DFT results

With r2SCAN+U, we obtain for a (110)-oriented surface of tetragonal TaTiCrO6 (P42nm) (terminated by 3 O over Cr2Ti2Ta2O6) a moment within spheres of topmost atoms (Cr) of 2.35 μB.

With r2SCAN meta-GGA, we obtain for rhombohedral CoFe3Zr2 (R-3m) a unscreened plasma energy of free electrons of 3.70 eV, a least unscreened plasma energy over polarisations of 3.63 eV, a lowest plasmon of 17.36 eV, a plasmonic quality −ε1/ε2 at 633 nm of 0.03, a sunlight absorbed by an opaque piece of 41 % and a daylight through a 10 nm film of 18 %.

With r2SCAN with HSE06 band edges, we obtain for a H interstitial defect in monoclinic Cu3POSe3 (Cm) a transition level above valence band (+1/-1) of 0.59 eV and a transition level below conduction band (+1/-1) of 0.68 eV.

Calculations on tetragonal Y4Sr2Sb3N2 (I4/mmm) with r2SCAN+rVV10 (remark: metallic, and in good metals electrons carry most of the heat) yield a bulk over shear modulus of 1.56, a longitudinal sound speed of 4.87 km/s, a transverse sound speed of 2.86 km/s, a mean sound speed of 3.17 km/s, a Debye temperature of 319 K and a minimum lattice thermal conductivity of 0.67 W/(m K).

With r2SCAN meta-GGA, we obtain for a (110)-oriented surface of cubic Hf3N4 (I-43d) (terminated by a half-occupied layer of Hf over HfN, from the bulk band edges) a surface electron affinity of 1.95 eV.

Calculations on valence-band holes in tetragonal TiBa2O4 (I4/mmm) with r2SCAN with spin–orbit coupling yield a Seebeck coefficient at 900 K (doping 1e+18 per cm³) of 806 μV/K, a Seebeck coefficient at 900 K (doping 1e+19 per cm³) of 608 μV/K, a Seebeck coefficient at 900 K (doping 1e+20 per cm³) of 410 μV/K and a Seebeck coefficient at 900 K (doping 1e+21 per cm³) of 218 μV/K.

With r2SCAN meta-GGA, we obtain for monoclinic Sc3AsSe (P21/m) a density of 4.40 g/cm³, an energy above competing phases of 77 meV/atom, a cohesive energy of 4.83 eV/atom and a states at Fermi level of 0.53 per eV per atom.

Calculations on N replacing O in scheelite-type TcKO4 with r2SCAN with HSE06 band edges yield a zero phonon line (electron capture at charge 0) of 1.37 eV, a relaxation energy (electron capture at charge 0) of 0.69 eV, a mean phonon energy (electron capture at charge 0) of 77 meV, a lower bound on the Huang Rhys factor (electron capture at charge 0) of 9.0 and an emission peak if radiative (electron capture at charge 0) of 0.68 eV.